Compound  Symmetry  Method  Result
K2MgMo2O8·2H2O  P-1  r2SCAN+rVV10  unit cell volume 487.2 Å³; number of atoms in the cell 38
orthorhombic PtSi  Pnma  DFT (r2SCAN)  unit cell volume (8 atoms) 120.6 Å³; volume per atom 15.08 Å³
Sr3P2S8  P-3m1, no. 164  DFT (r2SCAN)  unit cell volume (13 atoms) 310.8 Å³; volume per atom 23.91 Å³
coesite (silica)  -  non-SCC DFTB (tight binding)  unit cell volume (48 atoms) 528.7 Å³